hexagonal SSn (#194) (under 1.5 GPa) was studied in r²SCAN, where its near-Fermi-level density of states (DOS, window half-width ≈ 0.2 eV) equals 0.168 states/eV per atom, its Fermi velocity averaged over the Fermi surface equals 6.236 10⁵ m/s and its enthalpy relative to the rock-salt phase equals 87.89 meV atom⁻¹. Within r²SCAN, Ba2CaPt7B2 (R-3m) is found to have a bare conduction-electron plasma energy E_p of 2.86 eV, a minimum unscreened ħω_p over polarizations of 2.08 eV, a lowest volume plasmon energy E_p of 23.21 eV, a plasmonic figure of merit −ε′/ε″ at 633 nm of 0.28, a total solar absorptance of an opaque surface of 43 % and a luminous transmittance of a 10 nm thick film of 31 %. Within r²SCAN, tetragonal As₃La₂Ni₄Zn (#115) is found to have a L* of 72, an a* value of -3, a yellowness (b*) of 2 and a C* of 3. rhombohedral CrO₃Ti₁₇ (#160) was studied in GGA-PBEsol, where its calculated bandgap equals 0.00 eV. The (010) surface of TiAl2 (Pmmn) (7.5 Å film) was studied in GGA-PBEsol, where its calculated bandgap equals 0.00 eV. tetragonal Cs₃F₆Sc (#128) was studied in r²SCAN, where its Bader partial charge averaged over Cs sites equals 0.92 e, its Bader partial charge averaged over Sc sites equals 2.23 e and its Bader partial charge averaged over F sites equals -0.83 e. Within GGA-PBEsol, K3Ta2AsSe11 (Cc) is found to have a unit-cell parameter a of 14.833 Å, a cell length b of 12.961 Å, a lattice parameter c of 9.773 Å and a lattice angle β of 99.45 deg. Within r²SCAN, monoclinic Ag₅Al₆Zn (#12) is found to have an optical absorption per unit volume of a small spherical particle in water between 400 and 700 nm of 9.9 μm²/μm³ and an optical absorption per unit volume of a small spherical particle in water between 700 and 1350 nm of 2.6 μm²/μm³. Within r2SCAN + SOC, monoclinic CuFeNi₃ (#11) is found to have a m_orb(Cu) for M ∥ b of 0.001 Bohr magnetons. Within r2SCAN+D3(BJ)-ATM, monoclinic Ga₂TiZn (#12) is found to have a near-Fermi-level density of states (DOS, window half-width ≈ 0.4 eV) of 0.278 states/eV per atom. Within r2SCAN+rVV10, the (110) surface of Hg3CdTe4 (Pmn21) (ending in HgTe over HgTe, HgTe and CdTe) is found to have a mean in-plane tensile surface stress of 0.2 N/m. Within GGA-PBEsol, monoclinic Cu₂LiSSe₃V (#8) (remark: doubtful) is found to have an average ε_∞ of 6.468 and a mean long-wavelength refractive index of 2.543. orthorhombic Ag₂GeTe₃ (#44) was studied in r2SCAN+rVV10, where its magnetization M equals 0.00 Bohr magnetons per atom. Within r²SCAN, TaRu2Rh (P4/mmm) is found to have an avg. Im ε_inter for λ from 800 to 2500 nm of 41. Within r2SCAN+rVV10, orthorhombic ClH₃LiN (#36) is found to have an electron effective mass along b of 0.48 m₀, an electron m* (∥ a) of 0.50 m₀ and an electron effective mass m_e* along the c direction of 0.57 m₀. The (111) surface of cubic AlRu₃Sc₄ (#229) was studied in r²SCAN, where its E_surf equals 1.72 J/m². Within r²SCAN, tetragonal CuLa₂Pt₃Si₄ (#115) (remark: metallic, and in good metals electrons carry most of the heat) is found to have a Pugh's ductility index (B/G) of 2.22, a longitudinal speed of sound of 4.91 km/s, a transverse sound velocity of 2.61 km/s, a Debye-averaged speed of sound of 2.91 km/s, a Debye temperature T_D of 330 K and an amorphous limit of the lattice thermal conductivity of 0.82 W m⁻¹ K⁻¹. cubic IrMoSiV (#216) was studied in r²SCAN, where its L* equals 83, its a* value equals -2, its yellowness (b*) equals 1 and its C* equals 2. trigonal CsTe₄YZn₂ (#164) was studied in HSE06+D3, where its formation energy per atom equals -1.04 eV atom⁻¹. In experiments on unstrained BeO (P63mc), the band gap is 10.6 eV. wurtzite BeO (P63mc) (+3.6% uniaxial strain along [1-100], other dimensions held) was studied in HSE, where its calculated minimum direct band gap equals 9.085 eV. tetragonal Ca₂Ge₃Ir₄Sc (#115) was studied in r²SCAN, where its interband ε_2 at 0.5 eV equals 46, its interband ε_2 at 0.75 eV equals 31, its interband ε_2 at 1 eV equals 21, its interband ε_2 at 1.25 eV equals 20, its interband ε_2 at 1.5 eV equals 19 and its interband ε_2 at 2 eV equals 16. Within r²SCAN, monoclinic Ba₂GaPd₆Si (#12) is found to have a g(E_F) of 0.36 per eV per atom. The (110) surface of Mn2GaGe (I4mm) (3.8 Å film) was studied in r²SCAN, where its magnetization M equals 1.88 Bohr magnetons per atom. Within r2SCAN+rVV10, rhombohedral Au₄BaBi₂Ca (#166) is found to have a real part of the relative permittivity at 633 nm of -8.6 and an imaginary dielectric function ε_2(633 nm) of 15.